Calculated properties

Within SevenNet-l3i5 (machine-learned potential), PdNi2Ag2In (space group P3m1) is found to have a unit-cell volume of 94.49 Å³ and a number of atoms in the cell of 6.
Within r2SCAN, Zr3Ni4 (space group I4/mmm) is found to have a conventional cell volume of 217.1 Å³ and a number of atoms in the cell of 14.